DFT results

Hf2BTe MAX phase | r2SCAN | unit cell volume (Z = 2): 149.6 Å³